With r2SCAN, we obtain for SrLaAu$_{2}$ (space group P4/mmm, #123) a VLT (10 nm film) of 51 %, a width of the hyperbolic frequency range of 0.00 eV and an interband ε$_{2}$ averaged over 800–2500 nm of 26.